First-principles data

## Eu2GeS4 [P21]
DFT (PBE) results
density: 4.80 g/cm³
energy above competing phases: 28 meV/atom
cohesive energy: 4.22 eV/atom
experiment: density = 4.889 g/cm³ (α, monoclinic, 298 K, calculated from X-ray cell)

## CuHgSI [Pna2_1]
r²SCAN+rVV10 results
density: 6.81 g/cm³
energy above competing phases: 15 meV/atom
cohesive energy: 2.62 eV/atom
experiment: CuHgSI (orthorhombic, low-temperature): density = 6.71 g/cm³

## LiAgHgO2 [Cc]
r2SCAN meta-GGA results
density: 7.39 g/cm³
cohesive energy: 2.91 eV/atom

## Hf3BeIn [Pm-3m]
r2SCAN meta-GGA results
density: 10.69 g/cm³
energy above competing phases: 232 meV/atom
cohesive energy: 5.03 eV/atom
states at Fermi level: 0.70 per eV per atom

## PbEu3S4 [Cmmm]
r²SCAN+rVV10 results
density: 6.44 g/cm³
energy above competing phases: 17 meV/atom
cohesive energy: 4.85 eV/atom
states at Fermi level: 0.18 per eV per atom

## double perovskite Cs2NaScBr6
r²SCAN+rVV10 results
density: 4.09 g/cm³
energy above competing phases: -13 meV/atom

## Pb(BF4)2 [C2]
r²SCAN+rVV10 results
density: 4.22 g/cm³
cohesive energy: 5.06 eV/atom

## K2FeBr4 [I-42m]
r²SCAN+U+rVV10 results
density: 2.36 g/cm³
energy above competing phases: 145 meV/atom

## LuCuS2 [P3m1]
DFT (PBEsol) results
density: 6.690 g/cm³
mean distance to the nearest neighbour: 2.362 Å
lattice constant a: 3.803 Å
lattice constant c: 5.997 Å
mean distance from the Lu site to its 6 nearest neighbours: 2.666 Å

## CsLiSnAs2 [I-4m2]
r²SCAN+rVV10 results
density: 4.89 g/cm³
energy above competing phases: -38 meV/atom
cohesive energy: 3.00 eV/atom

## Cs3AsO4 [R3m]
r2SCAN meta-GGA results
density: 4.65 g/cm³
energy above competing phases: 36 meV/atom
cohesive energy: 3.86 eV/atom

## CrMn [Pm-3m]
r2SCAN meta-GGA results
density: 6.30 g/cm³
energy above competing phases: 23 meV/atom
cohesive energy: 3.34 eV/atom
states at Fermi level: 0.67 per eV per atom

## Ag6GaO2 [P-3m1], treated as non-magnetic
r2SCAN meta-GGA results
density: 9.47 g/cm³
cohesive energy: 3.46 eV/atom
states at Fermi level: 0.171 per eV per atom

## BaSi(BO3)2 [R-3c]
r2SCAN meta-GGA results
density: 4.27 g/cm³
energy above competing phases: 99 meV/atom
cohesive energy: 6.49 eV/atom

## InI [Pm-3m]
r²SCAN+rVV10 results
density: 5.57 g/cm³
energy above competing phases: 60 meV/atom
cohesive energy: 2.51 eV/atom
experiment: InI (Cmcm): density = 5.32 g/cm³, cohesive energy = 2.35 eV per atom

## NaLuO2 [R-3m]
DFT (PBEsol) results
density: 7.35 g/cm³

## TiW4C5 [R-3m]
r2SCAN meta-GGA results
density: 13.68 g/cm³
energy above competing phases: 31 meV/atom
cohesive energy: 7.78 eV/atom
states at Fermi level: 0.19 per eV per atom

## ErMgZn2 [Fm-3m]
r2SCAN meta-GGA results
density: 7.06 g/cm³
states at Fermi level: 0.32 per eV per atom

## FeRuO3 [Pc]
r²SCAN+U results
density: 6.74 g/cm³
states at Fermi level: 0.086 per eV per atom

## CaSn2P2 [P-3m1]
r2SCAN meta-GGA results
density: 4.28 g/cm³
energy above competing phases: 16 meV/atom
cohesive energy: 3.65 eV/atom
states at Fermi level: 0.028 per eV per atom

## perovskite KZnF3 [Pm-3m]
r2SCAN meta-GGA results
density: 4.05 g/cm³
energy above competing phases: -30 meV/atom
cohesive energy: 3.83 eV/atom
experiment: density = 4.02 g/cm³ (perovskite)

## body-centered cubic Na
DFT (PBEsol) results
density: 1.052 g/cm³
mean distance to the nearest neighbour: 3.612 Å
lattice constant a: 4.171 Å
mean distance from the Na site to its 8 nearest neighbours: 3.612 Å
experiment: density = 0.97 g/cm³ (β, bcc, 293 K), a = 4.29 Å (bcc, 298 K)

## Li2CGe [P63/mmc]
DFT (PBEsol) results
density: 3.266 g/cm³
mean distance to the nearest neighbour: 2.271 Å
lattice constant a: 2.719 Å
lattice constant c: 15.65 Å
mean distance from the Li site to its 3 nearest neighbours: 2.122 Å

## Cs4BaI6 [I4/mmm]
r²SCAN+rVV10 results
density: 4.64 g/cm³
energy above competing phases: 59 meV/atom
cohesive energy: 3.11 eV/atom